{"formula": "MnSe", "sg": "I-4m2", "xc": "SCAN", "total magnetic moment per formula unit [μB]": 0.00}
{"formula": "UO2(C3H12N2)(SO4)2·H2O", "sg": "P2/c", "xc": "r²SCAN+rVV10", "total magnetic moment [μB per formula unit]": 0.00}
{"formula": "Y2CoGa8", "sg": "P4/mmm", "xc": "DFT (r2SCAN)", "magnetic moment [μB/formula unit]": 0.00}
{"formula": "NaBi3O4I2", "sg": "Amm2", "xc": "hybrid DFT (HSE06)", "net moment [μB per formula unit]": 0.00}
{"formula": "RbNa2PuBr6", "sg": "R3", "xc": "r²SCAN+rVV10", "total spin moment [μB per formula unit]": 5.0}
{"formula": "Fe2PtPdSi2", "sg": "P4mm", "xc": "DFT-PBEsol", "remark": "another spin order may be lower", "magnetic moment [μB per formula unit]": 3.53}
{"formula": "VSn2S2Se4", "sg": "C2/m", "xc": "PBE+D3(BJ)", "remark": "another spin order may be lower", "total spin moment [μB/formula unit]": 1.11}
{"formula": "MgZn2As2", "sg": "I41/acd", "xc": "r²SCAN+rVV10", "net magnetic moment [μB per formula unit]": 0.00}
{"formula": "Mg2SiO4", "sg": "Cmc21", "xc": "DFT (r2SCAN)", "total magnetic moment [μB per formula unit]": 0.00}
{"formula": "Zn2Te3O8", "sg": "C2/c", "xc": "PBE0", "total spin moment [μB/formula unit]": 0.00}
{"formula": "Ti3TcZn2", "sg": "P-3m1", "xc": "DFT (r2SCAN)", "magnetic moment [μB/formula unit]": 0.00}
{"formula": "PbMn2I6", "sg": "C2/m", "xc": "PBEsol0", "remark": "other calculations of this phase find no net moment", "net moment [μB/formula unit]": 10.00}